Calculated properties

Within DFT-r2SCAN, Ge4NiPt3 (space group #6) is found to have a bulk modulus of 156 GPa.